Simulation summary

PET-OMat-S (machine-learned potential) run on ZnNiPtTi in No. 22 finished: unit-cell volume = 221.5 Å³, number of atoms in the cell = 16, volume per atom = 13.84 Å³
r2SCAN run on SrBa₃O₃ in No. 129 finished: unit-cell volume (Z = 10) = 1936 Å³, volume per atom = 27.66 Å³
r²SCAN+rVV10 run on Ni₂La₂Se₅ in No. 62 finished: unit-cell volume = 797.0 Å³, number of atoms in the cell = 36, volume per atom = 22.14 Å³
MACE-MPA-0+D3(BJ) (machine-learned potential) run on SnSiO4 in P21 finished: unit-cell volume = 177.1 Å³, number of formula units Z = 2
PBEsol run on ordered Mg₀.₂₅Hg₀.₅Zn₀.₂₅Se in No. 5 finished: unit-cell volume (16 atoms) = 423.2 Å³, volume per atom = 26.45 Å³
PBE run on Al4P2AsSb in Amm2 finished: unit-cell volume = 378.2 Å³, number of formula units Z = 2, volume per atom = 23.64 Å³
LDA run on HgZn3Se4 in P-43m finished: unit-cell volume = 184.1 Å³, number of formula units Z = 1
r²SCAN+rVV10 run on As₂O₅ (arsenic pentoxide) in No. 19 finished: unit-cell volume = 338.0 Å³, number of atoms in the cell = 28
PET-MAD-S 1.6 (machine-learned potential) run on CuCd2GaS4 in I-4 finished: unit-cell volume = 347.6 Å³, number of formula units Z = 2
AM05 run on AgPt₇ in No. 225 finished: unit-cell volume (32 atoms) = 480.3 Å³
r2SCAN run on RuTc₂C in No. 187 finished: unit-cell volume (Z = 1) = 47.48 Å³
LDA run on YCl in R-3m finished: unit-cell volume (hexagonal axes, 12 atoms) = 306.1 Å³